{"formula": "BaAl2TiO6", "sg": "No. 155", "xc": "PBEsol", "unit cell volume (hexagonal axes, 30 atoms) [Å³]": 319.5, "volume per atom [Å³]": 10.65}
{"formula": "B2NP", "sg": "No. 160", "xc": "PBEsol", "unit cell volume (hexagonal axes) [Å³]": 104.5, "number of atoms in the cell": 12}